Computed values

formula & symmetry & case & theory & result \\
\hline
RhSbSe4 & #12 & - & r2SCAN+rVV10 and r2SCAN & centre of the most intense infrared absorption band 160 cm-1; intensity of the strongest infrared line 213 km/mol; total IR intensity 768 km/mol; maximum polar-mode LO frequency ωLO 262 cm-1 \\
C22H28Cl6O2Sn2 & #2 & - & HSE06 hybrid DFT & computed min. direct gap 3.67 eV; computed fundamental gap including spin–orbit effects 3.62 eV; computed min. direct gap (incl. SOC) 3.67 eV \\
Mg2PtAg intermetallic & #225 & - & r2SCAN meta-GGA & resistivity ρ at 300 K 4.7 μΩ cm \\
Ti2NbWAl2 intermetallic & #107 & - & MACE-MPA-0 (machine-learned potential) & atomic volume 16.5 Å^3/atom \\
GeTiO4 & #9 & under biaxial strain of +2% in the (100) plane & G0W0+BSE & n_BSE(589 nm) 1.706 \\
AgZn2GaSe4 (silver zinc gallium selenide) & #121 & silver-on-zinc antisite (Ag_Zn), in the growth regime where the defect forms most readily & r2SCAN with HSE06 band edges & formation energy (charge -1, Fermi level at VBM) 1.12 eV \\
ditellurium pentoxide (001) covered by zinc fluoride (101) & - & - & r2SCAN+rVV10 with HSE06 band edges & band offset VBM(ZnF2) − VBM(Te2O5) -1.27 eV; band offset CBM(ZnF2) − CBM(Te2O5) 1.54 eV \\
Ag3O & P-31m & holes & HSE06 + spin-orbit coupling & peak relaxation-time-normalized power factor at 300 K 11 ×10¹⁰ W/(m K² s); peak relaxation-time-normalized power factor at 600 K 29 ×10¹⁰ W/(m K² s); peak relaxation-time-normalized power factor at 900 K 42 ×10¹⁰ W/(m K² s) \\